Calculated properties

At the hybrid DFT (HSE06) level, Zn7BeTeSe7 (space group P1, No. 1) shows a computed energy band gap of 2.52 eV.

According to r2SCAN+rVV10, Tl4CaTe3 (space group I4/mcm, No. 140) has a cell volume per atom of 31.9 Å3/atom.

According to r2SCAN+rVV10, AgIn2Bi (space group R3m, No. 160) has a shear modulus of elasticity of 12.7 GPa, a Young's modulus (Y) of 35.3 GPa, a Poisson's ratio ν of 0.39, a density of 8.57 g/cm^3, a K of 53.4 GPa and a universal anisotropy index A^U of 0.84.

According to PET-MAD-S 1.6 (machine-learned potential), CsScCdI6 (space group P312, No. 149) has a cell volume per atom of 48.1 Å3/atom.